Q: What does PBE give for Cd₅Mg₃S₇Se (R3m)?
A: The cell volume (hexagonal axes) is 1219 Å³ and the number of formula units Z is 3.